Simulation summary

compound	space group	method	remark	net moment [μB/formula unit]
Al2 Au2 Th1	I4/mmm	PBEsol	-	0.00
Hg1 Pb4 S5	C2	r2SCAN+rVV10	-	0.00
Co1 Sn2	I4/mcm	r2SCAN	-	0.00
Y4Ga2O9	P21/c	r2SCAN+rVV10	-	0.00
Li2PtCl6	P-31m	vdW-DF-cx	-	0.00
SrInAsO	R3m	r2SCAN	-	0.00
delafossite CuScO$_2$	R-3m	r2SCAN	-	0.00
Ge6 Ni6 Ti1	P6/mmm	HISS	another spin order may be lower	1.89
Co7 Hf2	Fmmm	r2SCAN	-	9.77
LiNiFeO3	P3m1	r2SCAN	-	0.00
Cs3Tl5	C2/c	r2SCAN	-	0.00
half-Heusler NbCoSb	-	r2SCAN	-	1.0